DFT results

Formula & Symmetry & Method & Remark & Result \\
\hline
copper palladium oxide CuPdO₃ & No. 65 & r2SCANh & - & magnetic moment 0.00 μB/formula unit \\
copper iron aluminum sulfide CuFeAlS₄ & No. 91 & r²SCAN & - & magnetic moment 0.00 μB per formula unit \\
zirconium iron silicide Zr₂FeSi₂ & No. 71 & r²SCAN & - & net magnetisation 0.00 μB per formula unit \\
calcium iron lead oxide Ca₂FePbO₆ & No. 87 & GGA-PBEsol & not the ground state & total magnetic moment per formula unit 2.58 μB \\
sodium silver oxide NaAgO₂ & No. 14 & r²SCAN & - & net magnetisation 0.00 μB per formula unit \\
Mn2Pd4InSb & R-3m & r²SCAN & - & magnetic moment 8.90 μB/formula unit \\
NbGa2 & Cmmm & r²SCAN & - & net magnetisation 0.00 μB per formula unit \\
FeCoPt2Ni4 & C222 & HISS & another spin order may be lower & total spin moment per formula unit 9.53 μB \\
Rb2ZnSiO4 & I-4 & r2SCANh & - & magnetic moment per formula unit 0.00 μB \\
thallium(I) molybdate & No. 5 & r²SCAN & - & total magnetic moment 0.00 μB/formula unit \\
gallium selenide Ga₆Se & No. 57 & r²SCAN & - & net magnetic moment 0.00 μB/formula unit \\
FeGeAl & No. 107 & MGGAC & other calculations of this phase find no net moment & magnetic moment 1.00 μB per formula unit \\